Simulation summary

crystal & space group & system & theory & remark & result \\
\hline
orthorhombic MgBeO$_2$ & Pna2$_1$, no. 33 & point defect Li$_\text{Be}$ & r²SCAN with HSE06 band edges & further charges may be stable & emission width at 300 K (electron capture at charge 0) 0.82 eV \\
hexagonal La$_3$ZnGaSe$_7$ & P6$_3$, no. 173 & point defect V$_\text{Ga}$ & r²SCAN+rVV10 with HSE06 band edges & further charges may be stable & emission width at 300 K (electron capture at charge -2) 0.35 eV \\
tetragonal erbium(III) phosphate (ErPO$_4$) & I4$_1$/amd, no. 141 & point defect Cl$_\text{O}$ & r²SCAN with HSE06 band edges & - & emission width at 300 K (hole capture at charge -1) 0.91 eV \\
tetragonal double perovskite barium yttrium tantalate & - & point defect V$_\text{Ba}$ & r²SCAN with HSE06 band edges & further charges may be stable & emission width at 300 K (electron capture at charge -1) 0.68 eV \\
θ-aluminum(III) oxide & C2/m, no. 12 & point defect C$_\text{O}$, Wyckoff 4i, at 0.5 0 0.76 in direct coordinates & HSE06 & further charges may be stable & emission width at 300 K (hole capture at charge -1) 0.80 eV \\
monoclinic GaAl$_2$N$_3$ & Cm, no. 8 & point defect V$_\text{Ga}$, 2a (0.33, 0, 0.66) & r²SCAN with HSE06 band edges & - & emission width at 300 K (electron capture at charge 0) 0.46 eV \\
Na5Pr4Si4O16F & I-4 & Zr on Pr's site & r²SCAN with HSE06 band edges & further charges may be stable & emission width at 300 K (hole capture at charge 0) 0.75 eV \\
GaAl3As4 & P-43m & interstitial As & r²SCAN with HSE06 band edges & further charges may be stable & emission width at 300 K (hole capture at charge -1) 0.24 eV \\
trigonal CaCu$_2$S$_2$ & P-3m1, no. 164 & point defect H$_\text{i}$ & r²SCAN with HSE06 band edges & - & emission width at 300 K (electron capture at charge 0) 0.35 eV \\
Ca3WO6 & R-3 & F on O's site, site 18f at 0.03 0.19 0.4 & r²SCAN with HSE06 band edges & further charges may be stable & emission width at 300 K (hole capture at charge 0) 0.71 eV \\
monoclinic Sr$_2$DyNbO$_6$ & P2$_1$/c, no. 14 & vanadium substitutional on Nb & r²SCAN with HSE06 band edges & further charges may be stable & emission width at 300 K (hole capture at charge -1) 0.62 eV \\
scandium orthoaluminate perovskite & Pnma, no. 62 & point defect Zr$_\text{Sc}$ & r²SCAN with HSE06 band edges & further charges may be stable & emission width at 300 K (hole capture at charge 0) 0.62 eV \\
orthorhombic yttrium orthoscandate (YScO$_3$) & Ibca, no. 73 & point defect F$_\text{O}$, crystallographic site 16f, atomic coordinates (0.11, 0.15, 0.87) & r²SCAN with HSE06 band edges & - & emission width at 300 K (hole capture at charge 0) 0.68 eV \\
Ca2Zr3O8 & C2/m & Zr vacancy, site 2a at 0 0 0 & r²SCAN with HSE06 band edges & - & emission width at 300 K (electron capture at charge -3) 0.71 eV \\
β-Ga2O3 & C2/m & Co on Ga's site, site 4i at 0.34 0 0.19 & HSE06 & further charges may be stable & emission width at 300 K (electron capture at charge +1) 0.59 eV \\
cuspidine (Ca$_4$Si$_2$O$_7$F$_2$) & - & point defect F$_\text{i}$ & r²SCAN with HSE06 band edges & - & emission width at 300 K (electron capture at charge 0) 0.94 eV \\
monoclinic KBaYSi$_2$O$_7$ & P2$_1$/c, no. 14 & point defect V$_\text{K}$ & r²SCAN with HSE06 band edges & further charges may be stable & emission width at 300 K (electron capture at charge 0) 0.79 eV \\
tetragonal La$_2$Pd$_2$O$_5$ & P4$_2$/m, no. 84 & point defect Cl$_\text{O}$, 8k site at (0.2, 0.59, 0.24) & r²SCAN with HSE06 band edges & - & emission width at 300 K (hole capture at charge 0) 0.49 eV \\
monoclinic SrGa$_2$Ge$_2$O$_8$ & P2$_1$/c, no. 14 & point defect V$_\text{Ge}$, 4e (0.44, 0.7, 0.06) & r²SCAN with HSE06 band edges & further charges may be stable & emission width at 300 K (hole capture at charge -2) 0.61 eV \\
monoclinic diarsenic triselenide & - & point defect Sn$_\text{As}$, 4e (0.37, 0.2, 0.76) & HSE06 & - & emission width at 300 K (electron capture at charge 0) 0.35 eV \\
wurtz-stannite AgCd$_2$GaS$_4$ & - & point defect V$_\text{Cd}$ & r²SCAN with HSE06 band edges & further charges may be stable & emission width at 300 K (electron capture at charge -1) 0.32 eV \\
columbite-type magnesium metavanadate & Pbcn, no. 60 & point defect Al$_\text{Mg}$ & r²SCAN with HSE06 band edges & further charges may be stable & emission width at 300 K (hole capture at charge 0) 0.56 eV \\
orthorhombic RbAgSe$_4$ & P2$_1$2$_1$2$_1$, no. 19 & point defect Sb$_\text{Se}$, 4a (0.14, 0.36, 0.82) & r²SCAN+rVV10 with HSE06 band edges & - & emission width at 300 K (hole capture at charge -1) 0.27 eV \\
monoclinic TaVO$_5$ & P2$_1$/c, no. 14 & point defect F$_\text{O}$, 4e (0.01, 0.52, 0.26) & r²SCAN with HSE06 band edges & further charges may be stable & emission width at 300 K (hole capture at charge 0) 0.69 eV \\
monoclinic lutetium orthoniobate (LuNbO$_4$) & P2/c, no. 13 & point defect V$_\text{Lu}$ & r²SCAN with HSE06 band edges & further charges may be stable & emission width at 300 K (electron capture at charge 0) 0.76 eV \\
orthorhombic Si$_2$(CN$_2$)N$_2$ & Aea2, no. 41 & point defect In$_\text{C}$ & DD-RSH-CAM & further charges may be stable & emission width at 300 K (electron capture at charge 0) 0.70 eV \\
HfI4 & C2/c & interstitial Cu & r²SCAN+rVV10 with HSE06 band edges & - & emission width at 300 K (hole capture at charge 0) 0.38 eV \\
orthorhombic MgZn$_2$S$_3$ & Imm2, no. 44 & point defect V$_\text{Mg}$ & r²SCAN with HSE06 band edges & - & emission width at 300 K (electron capture at charge -1) 0.40 eV \\
ZnBe2Se3 & Cc & V on Zn's site & r²SCAN with HSE06 band edges & - & emission width at 300 K (electron capture at charge +1) 0.35 eV \\
PtRb$_2$Cl$_6$ & #225 & substitutional Nd impurity at the Pt site & r²SCAN+rVV10 with HSE06 band edges & - & emission width at 300 K (electron capture at charge 0) 0.60 eV \\
CaAs2O6 & P-31m & Cl on O's site & r²SCAN with HSE06 band edges & - & emission width at 300 K (hole capture at charge 0) 0.79 eV \\
monoclinic BIT (Bi$_4$Ti$_3$O$_{12}$) & Pc, no. 7 & vanadium substitutional on Ti, 2a (0.58, 0.25, 0.36) & r²SCAN with HSE06 band edges & - & emission width at 300 K (hole capture at charge 0) 0.60 eV \\